Simulation summary

| formula | space group | functional | avg. Bader charge (In) [e] | avg. Bader charge (Ti) [e] | avg. Bader charge (S) [e] |
|---|---|---|---|---|---|
| InTiS2 | R-3m | DFT-r2SCAN | 0.36 | 1.78 | -1.07 |